PBEsol, quasi-harmonic to first order, at constant pressure, with the electrons' part, if any predicts that B2 Co2 Lu1 (I4/mmm, tetragonal) has a constant-pressure heat capacity at room temperature calculated with PBEsol of 100.0 J/(mol K).
PBEsol, quasi-harmonic to first order, at constant pressure, with the electrons' part, if any predicts that La3 Y1 (Pm-3m, cubic) has a constant-pressure heat capacity at room temperature calculated with PBEsol of 103.2 J/(mol K).
self-consistent phonons (a learned potential corrected by PBEsol, on DFT's structure as the potential relaxed it when warm) predicts that KSmTe2 (R-3m) has an onset temperature of dynamic stability by SCPH using a PBEsol-corrected machine-learning potential of 0.0 K, a static frequency of the softest cell-doubling phonon at room temperature (SCPH, PBEsol-corrected potential) of 26 cm⁻¹, a static SCPH frequency of the lowest Γ-point optical mode at room temperature with a PBEsol-corrected potential of 83 cm⁻¹, a static SCPH frequency of the lowest Γ-point optical mode (when that mode is polar) at room temperature with a PBEsol-corrected potential of 83 cm⁻¹, a SCPH static-limit frequency of the lowest superlattice phonon at room temperature with a potential corrected to the PBEsol level of 26 cm⁻¹ and a S_vib(300 K) from SCPH with a PBEsol-corrected MLIP of 183.6 J/(mol K).
Experimentally, CsBr (CsCl structure, Pm-3m) at ambient pressure has a Grüneisen parameter of 2.031 (293 K). Experimentally, CsBr (Pm-3m) at ambient pressure has a linear thermal expansion coefficient of 47.1 10⁻⁶/K (283 K), a heat capacity of 52.9 J/(mol K) (298 K) and a standard entropy of 112.94 J/(mol K) (single crystal, 298.15 K). PET-OMAD-S (machine-learned potential) predicts that CsCl-type cesium bromide (CsBr) (P = 4 GPa) has a direction-averaged CLTE at room temperature of 22.06 ×10⁻⁶ K⁻¹, a heat-capacity-weighted average of the mode Grüneisen parameters at room temperature of 1.813, a Cp at room temperature of 50.94 J/(mol K) and a S(298.15 K) of 98.74 J/(mol K).